Q: What does r2SCAN+rVV10 give for rhombohedral Cr2Te2Se in R-3m, no. 166?
A: The unit cell volume (hexagonal axes, 15 atoms) is 357.4 Å³.

Q: What does LDA give for tetragonal Sc2VS4Cl2 in I4/mmm, no. 139?
A: The unit cell volume is 474.6 Å³ and the number of formula units Z is 2.

Q: What does r²SCAN give for GaSb in R-3m?
A: The unit-cell volume (hexagonal axes, Z = 6) is 348.9 Å³.

Q: What does PBE give for La2MgGe2 in P4/mbm?
A: The unit cell volume (10 atoms) is 261.9 Å³.

Task: estimate the r²SCAN result for rhombohedral Ga3AlBSb5 in R3m, no. 160.
Answer: volume of the conventional unit cell (hexagonal axes) 805.3 Å³ and number of atoms in the cell 30

Task: estimate the r²SCAN result for trigonal intermetallic Pt2GaSn2 in P-3m1, no. 164.
Answer: volume of the unit cell 99.90 Å³ and number of atoms in the cell 5

Task: estimate the PBE result for rhombohedral magnesium cadmium sulfide MgCdS2 in R3m, no. 160.
Answer: unit cell volume (hexagonal axes) 293.5 Å³ and number of formula units Z 3

Q: What does rev-vdW-DF2 give for rhombohedral In2S2Se in R-3m, no. 166?
A: The volume of the conventional unit cell (hexagonal axes) is 351.8 Å³ and the number of formula units Z is 3.

Q: What does r2SCAN+rVV10 give for trigonal europium tin bromide Eu2SnBr6 in P-3m1, no. 164?
A: The cell volume V is 287.4 Å³ and the number of formula units Z is 1.

Q: What does SevenNet-0 (machine-learned potential) give for rhombohedral CaSrNF in R3m, no. 160?
A: The unit cell volume (hexagonal axes, Z = 3) is 212.4 Å³.

Q: What does r²SCAN give for Zr4Cu in I4/mmm?
A: The conventional cell volume (Z = 2) is 207.9 Å³.

Q: What does PET-MAD-S 1.6 (machine-learned potential) give for rhombohedral B2NP in R3m, no. 160?
A: The unit cell volume (hexagonal axes) is 105.9 Å³ and the number of formula units Z is 3.